trigonal Pt-Cu-Sn compound Pt₂CuSn₂ (P3̄m1); r2SCAN+rVV10; unit cell volume (5 atoms): 92.15 Å³
tetragonal InZrN₂ (indium zirconium nitride) (P4/mmm); DFT (r2SCAN); unit cell volume (Z = 1): 50.69 Å³; volume per atom: 12.67 Å³
tetragonal Sr₂GdRuO₆ (strontium gadolinium ruthenium oxide) (I4/m); DFT (r2SCAN); unit cell volume (Z = 2): 278.8 Å³; volume per atom: 13.94 Å³
monoclinic ScS₂ (scandium sulfide) (C2/m); DFT (PBEsol); unit cell volume: 227.4 Å³; number of formula units Z: 4
beta-SbO₂; DFT-LDA; unit cell volume (24 atoms): 299.7 Å³
orthorhombic MgSiCO₅ (Pmmn); r2SCAN+rVV10; unit cell volume (Z = 2): 210.2 Å³
rhombohedral MgTi₄N₂ (magnesium titanium nitride) (R3̄m); DFT (r2SCAN); unit cell volume (hexagonal axes, 21 atoms): 285.8 Å³
InSi6 (Cmcm); DFT (r2SCAN); unit cell volume (Z = 4): 541.5 Å³
monoclinic SnGeSe₄ (P2/m); r2SCAN+D3(BJ); unit cell volume: 147.4 Å³; number of atoms in the cell: 6; volume per atom: 24.57 Å³
trigonal BaSrHgAs₂ (barium strontium mercury arsenide) (P3m1); PET-OMAD-S (machine-learned potential); unit cell volume (5 atoms): 149.0 Å³
rhombohedral SnSi₆C₄Ge₃ (R3m); AM05; unit cell volume (hexagonal axes): 612.9 Å³; number of formula units Z: 3
SrCoRuO5 (P21/c); hybrid DFT (HSE06); unit cell volume: 398.1 Å³; number of atoms in the cell: 32; volume per atom: 12.44 Å³
3C-AlN; optB88-vdW; unit cell volume (8 atoms): 84.88 Å³
orthorhombic Ni₅GeO₄(BO₃)₂ (Pmc2₁); r2SCAN+U; unit cell volume (Z = 2): 334.4 Å³
B1 InN; r2SCAN+rVV10; unit cell volume: 100.3 Å³; number of formula units Z: 4
HfTaSi4 (Pmma); PET-OMat-S (machine-learned potential); unit cell volume: 188.6 Å³; number of formula units Z: 2
hexagonal Zr-Pb compound ZrPb₂ (P6₂22); DFT (r2SCAN); unit cell volume: 225.4 Å³; number of atoms in the cell: 9
cubic CuS (copper sulfide) (Pm3̄m); DFT (PBE); unit cell volume (Z = 1): 28.68 Å³
orthorhombic Ag₂GeSe₂S (Cmc2₁); r2SCAN+rVV10; unit cell volume: 573.4 Å³; number of formula units Z: 4
orthorhombic NiSO₄ (Cmcm); vdW-DF3-opt2; unit cell volume: 253.9 Å³; number of formula units Z: 4
Sr2CaLaNi8 (R3m); DFT (r2SCAN); unit cell volume (hexagonal axes, 36 atoms): 579.7 Å³
tetragonal PdCdSb₃ (palladium cadmium antimonide) (I4mm); rVV10; unit cell volume (10 atoms): 256.2 Å³
tetragonal YCu₂GeAs (I4mm); r2SCAN+SOC; unit cell volume (Z = 2): 169.9 Å³
monoclinic Si₃As₄O₁₂ (C2); r2SCAN+rVV10; unit cell volume: 547.6 Å³; number of formula units Z: 2; volume per atom: 14.41 Å³